Calculated properties

## intermetallic CuAuSn8 in C222
PET-OMat-S (machine-learned potential) results
volume of the unit cell (Z = 2): 511.3 Å³

## W2CSi in P-6m2
GGA-PBEsol results
volume of the unit cell (Z = 1): 49.64 Å³